Calculated properties

1. BaSrNi4Si2 (space group P-6m2): r2SCAN meta-GGA d_NN(Ni–Si) 2.34 Å, d_NN(Sr–Ni) 2.97 Å, d_NN(Ba–Ni) 3.13 Å
2. cubic AuCs2Cl (space group No. 225): r2SCAN meta-GGA volume 37.7 A^3/atom
3. monoclinic URb2Te2Se (space group No. 12): r2SCAN+rVV10 shifted to the HSE06 gap long-wavelength index of refraction 2.49, ε_inf 6.19, real refractive index (589 nm) 3.95, long-wavelength Δn 0.672, birefringence value (Δn) at λ = 589 nm 4.660, lowest photon energy with direct absorption coefficient α_dir ≥ 1 μm⁻¹ 2.02 eV
4. tetragonal CeTl9Te6 (space group No. 87): r2SCAN+rVV10 compression modulus 30 GPa
5. tetragonal Pd8Nb (space group No. 139): r2SCAN meta-GGA electric field gradient (EFG) V_zz at niobium nuclei -1.08 ×10²¹ V/m², η_Q(Nb) 0.00, magnitude of the Nb quadrupole coupling constant 8.39 MHz, highest ν_NQR(Nb) 1.40 MHz
6. orthorhombic Ta5B6 (space group No. 65): r2SCAN, for the best-conducting or the mean polarisation (remark: above a zero of ε1 at 2.51 eV that is too damped to count) first plasmon energy E_p (best-conducting or mean polarisation) 23.55 eV
7. NiAuSn4 (space group P4/mmm): PBEsol+DMFT largest paramagnetic-state d-shell local moment at long times 0.035 Bohr magnetons, largest unscreened (instantaneous) d-shell local moment 0.953 Bohr magnetons, quasiparticle mass enhancement factor m*/m_b 1.074
8. tetragonal CoYC (space group No. 131): r2SCAN meta-GGA ρ 5.79 g/cm3, formation energy ΔE_cp relative to the most competing phases -43 meV/atom, cohesive energy of the solid 5.86 eV per atom, total DOS at the Fermi energy 0.24 per eV per atom
9. InP/In0.6875Al0.3125As on In0.375Ga0.625As(001): HSE06 + SOC conduction band discontinuity ΔE_c (positive if higher in In0.6875Al0.3125As) -0.0265 eV, valence band discontinuity ΔE_v (positive if higher in InP) -0.354 eV, theoretical band gap of InP 1.40 eV, theoretical band gap of In0.6875Al0.3125As 1.02 eV
10. Co4NiPt4 (space group I4/mmm): r2SCAN meta-GGA E_form -0.08 eV per atom
11. hexagonal Sn3Ru2NiMg3 (space group No. 189): r2SCAN meta-GGA E_form -0.14 eV per atom
12. tetragonal Tl2SeBr4Cl2 (space group No. 139): HSEsol net magnetic moment μ 0.00 μB per atom
13. niobium trisulfide-I, evaluated at temperature T = 600 K: r2SCAN+rVV10 a-axis lattice thermal conductivity 6.4 W m⁻¹ K⁻¹, lattice thermal conductivity κ_l in the b direction 9.6 W m⁻¹ K⁻¹, c-axis phonon thermal conductivity k_ph 0.91 W m⁻¹ K⁻¹
14. monoclinic BeLiCsBr4 (space group No. 11): r2SCAN+rVV10 E_form -1.60 eV per atom
15. Cu2O (space group Cccm): r2SCAN+U+rVV10 net magnetic moment μ 0.00 μB per atom
16. tetragonal Au2Nb2TaHf3 (space group No. 107): PET-OMat-S (machine-learned potential) E_form -0.25 eV per atom
17. rhombohedral ZnTiF6·6H2O (space group No. 148): r2SCAN+rVV10 highest lattice vibrational frequency 3711 cm-1, highest zone-center longitudinal optical phonon frequency 3683 cm-1, centroid of the phonon DOS 951 cm-1, Debye temperature from the mean phonon frequency 1825 K, largest phonon band gap 1931 cm-1, zero-point vibrational energy (ZPVE) 176.9 meV/atom
18. monoclinic InAg2Ta (space group No. 10): HSE06 hybrid DFT frequency of the lowest Γ-point optical mode (negative values denote imaginary frequencies) 14.52 cm-1
19. triclinic PdO2F2 (space group No. 2): r2SCAN+rVV10 conduction-band effective mass 2.10 m0
20. rhombohedral Zn6IrRhSr2 (space group No. 166): r2SCAN meta-GGA (remark: metallic, and in good metals electrons carry most of the heat) B/G 3.64, speed of sound (longitudinal) 3.74 km s⁻¹, transverse wave speed c_T 1.68 km s⁻¹, mean acoustic wave velocity 1.89 km s⁻¹, Debye temperature T_D 203 K, minimal lattice thermal conductivity (k_min) 0.51 W m⁻¹ K⁻¹
21. PdHg2 (space group Cmmm): r2SCAN+rVV10 net magnetic moment μ 0.00 μB per atom
22. tetragonal Zr4HfN4 (space group No. 87): r2SCAN meta-GGA volume 13.3 A^3/atom
23. Pd8AlSb2 (space group C2/m): r2SCAN meta-GGA average Bader volume of Pd 17.3 Å³, average Bader volume of Al 6.2 Å³, average Bader volume of Sb 17.2 Å³
24. tetragonal InBiSbO6 (space group No. 102): r2SCAN meta-GGA average Bader volume of Bi 15.1 Å³, average Bader volume of In 11.8 Å³, average Bader volume of Sb 9.3 Å³, average Bader volume of O 13.8 Å³
25. Sc4NS3 (space group Cmmm): r2SCAN meta-GGA resistivity–mean free path product along the worst axis 24.8 ×10⁻¹⁶ Ω m²
26. Na2AlBO4 (space group P21/c): r2SCAN meta-GGA E_form -2.54 eV per atom
27. Tl9BiTe6 (space group I4/m), (123) surface: r2SCAN+rVV10 surface formation energy 0.37 J/m²
28. triclinic Cr2NiO6 (space group No. 2): HSE06 hybrid DFT magnitude of the largest Ni magnetic moment within atomic spheres 1.66 Bohr magnetons, magnitude of the largest Cr magnetic moment within atomic spheres 0.83 Bohr magnetons, magnitude of the largest O magnetic moment within atomic spheres 0.14 Bohr magnetons
29. TiSiAs (space group P4/nmm): r2SCAN meta-GGA electric field gradient (EFG) V_zz at titanium nuclei -0.44 ×10²¹ V/m², η_Q(Ti) 0.00, magnitude of the Ti quadrupole coupling constant 2.61 MHz, highest ν_NQR(Ti) 0.560 MHz, electric field gradient (EFG) V_zz at silicon nuclei -3.78 ×10²¹ V/m², η_Q(Si) 0.00
30. rhombohedral MoBa3O6 (space group No. 148), free carriers (electrons): r2SCAN + SOC 300 K Seebeck coefficient when doped to 1e+18 carriers per cubic centimeter -629 uV/K, 300 K Seebeck coefficient when doped to 1e+19 carriers per cubic centimeter -431 uV/K, 300 K Seebeck coefficient when doped to 1e+20 carriers per cubic centimeter -238 uV/K, 300 K Seebeck coefficient when doped to 1e+21 carriers per cubic centimeter -70 uV/K
31. amorphous Zn0.61Sn0.19In0.11Ga0.09O1.29: r2SCAN with HSE06's shift (remark: a learned potential made the glass) optical constant n at 633 nm 2.051
32. Sc2InAl3N6 (space group Pm): HSE06 hybrid DFT highest Γ-point phonon frequency of the simulation cell 748.7 cm-1